Simulation summary

Ag8 Ge3 S8 Se4 Sn1 (Cm) | r2SCANh | net magnetic moment: 0.00 μB per formula unit
Al1 Co1 Ga1 Ir1 (F-43m) | r2SCAN | magnetic moment: 0.00 μB/formula unit
C1 Cl6 S1 (P-1) | r2SCAN+D4 | magnetic moment per formula unit: 0.00 μB
As4 Pa1 Pu2 Th1 (P2/m) | r2SCAN+rVV10 | total magnetic moment: 0.00 μB per formula unit
Au3 Cs1 (R-3m) | rev-vdW-DF2 | total spin moment: 0.00 μB per formula unit
Mg1 Pa2 Rb2 Te6 (C2/m) | r2SCAN+rVV10 | net magnetic moment: 0.00 μB/formula unit
Ga1 Lu1 N2 (P3m1) | r2SCAN | net moment per formula unit: 0.00 μB
Ge3AsTe4 (Imm2) | r2SCAN+rVV10 | magnetic moment: 0.00 μB/formula unit